First-principles data

compound  symmetry  system  functional  result
trigonal ZrPt$_2$SSe$_5$  P3m1  uniaxially strained by +0.75% along [0001]  rVV10  lowest optical phonon frequency at Γ (imaginary shown as negative) 24.46 1/cm
monoclinic In$_2$MnTi$_2$S$_6$  C2/m  -  r2SCAN  ρ 4.003 g/cc; mean nearest-neighbor separation 2.555 Å; unit-cell parameter a 6.162 Å; unit-cell parameter b 10.70 Å; c 7.467 Å; conventional unit-cell parameter β 105.3 °